First-principles data

MnV₂O₅ [No. 63] | r2SCAN+U | largest phonon frequency in the Brillouin zone 794 cm^-1 | phonon band centre 374 cm^-1 | TD derived from the average phonon frequency 718 K | largest frequency gap in the phonon band structure 0 cm^-1 | zero-point vibrational energy (ZPVE) 69.6 meV per atom | cV(298 K) 0.635 J/g·K
Tb3SbO7 [Cmcm] | r²SCAN | largest phonon frequency in the Brillouin zone 787 cm^-1 | phonon band centre 334 cm^-1 | TD derived from the average phonon frequency 641 K | largest frequency gap in the phonon band structure 0 cm^-1 | zero-point vibrational energy (ZPVE) 62.1 meV per atom | cV(298 K) 0.303 J/g·K
cobalt monogermanide (CoGe) [No. 62] | r²SCAN (remark: may be too low, without LO-TO splitting) | largest phonon frequency in the Brillouin zone 327 cm^-1
α-LiSiON | r²SCAN | largest phonon frequency in the Brillouin zone 1111 cm^-1 | highest Γ-point LO phonon wavenumber 1111 cm^-1 | phonon band centre 531 cm^-1 | TD derived from the average phonon frequency 1019 K | largest frequency gap in the phonon band structure 110 cm^-1 | zero-point vibrational energy (ZPVE) 98.8 meV per atom